First-principles data

We ran r²SCAN on KInC4N4 (I4_1/a, #88) and found that its total magnetic moment is 0.00 μB per formula unit. When Tc3Zr4BaSb (P4/nmm, #129) is calculated with r²SCAN, the total magnetic moment is 0.00 μB per formula unit.